When cubic Co7Al (space group Fm-3m) is calculated with r2SCAN meta-GGA, the conventional cell volume (Z = 4) is 355.8 Å³ and the volume per atom is 11.12 Å³.
When tetragonal PtNiCuAl3 (space group P4mm) is calculated with PET-OMat-S (machine-learned potential), the conventional cell volume (Z = 1) is 80.19 Å³ and the volume per atom is 13.37 Å³.
When Ca2Pd3Ga (space group R-3m) is calculated with HSE06 hybrid DFT, the conventional cell volume (hexagonal axes, 18 atoms) is 342.8 Å³.
We ran r2SCAN meta-GGA on PtPd2Tl (space group P4/mmm) and found that its conventional cell volume is 66.78 Å³ and its number of atoms in the cell is 4.
We ran MACE-MPA-0 (machine-learned potential) on trigonal SrSnCO (space group P3m1) and found that its conventional cell volume is 77.34 Å³, its number of formula units Z is 1 and its volume per atom is 19.34 Å³.
We ran GGA-PBEsol on Ga5P4Sb (space group I-4) and found that its conventional cell volume is 430.7 Å³ and its number of atoms in the cell is 20.
When Ba2ZrSnO6 (space group P4/mmm) is calculated with HSE06 hybrid DFT, the conventional cell volume is 143.7 Å³ and the number of atoms in the cell is 10.
When orthorhombic TaWB (space group Fmmm) is calculated with r2SCAN meta-GGA, the conventional cell volume (24 atoms) is 308.6 Å³.
When trigonal CoAu2Ga2 (space group P3m1) is calculated with GGA-PBEsol, the conventional cell volume is 81.11 Å³ and the number of formula units Z is 1.
We ran HSEsol on zinc-blende mercuric selenide and found that its conventional cell volume is 226.8 Å³ and its number of formula units Z is 4.
We ran GGA-PBE on orthorhombic Pb2NbSnO6 (space group Pmm2) and found that its conventional cell volume (Z = 1) is 164.6 Å³.
We ran r²SCAN+rVV10 on hexagonal KBeP (space group P6_3/mmc) and found that its conventional cell volume is 123.3 Å³, its number of atoms in the cell is 6 and its volume per atom is 20.55 Å³.
When orthorhombic BiInO3 (bismuth indate) (space group Pnma) is calculated with HSE06+D3, the conventional cell volume is 266.2 Å³, the number of atoms in the cell is 20 and the volume per atom is 13.31 Å³.
We ran GGA-PBE on TaMo (space group Cmmm) and found that its conventional cell volume is 67.57 Å³ and its number of atoms in the cell is 4.
We ran r²SCAN+rVV10 on triclinic C11H9FN2O2 (space group P-1) and found that its conventional cell volume is 464.0 Å³ and its number of atoms in the cell is 50.
When tetragonal CaCo2AsP (space group I4mm) is calculated with r2SCAN meta-GGA, the conventional cell volume (Z = 2) is 151.4 Å³.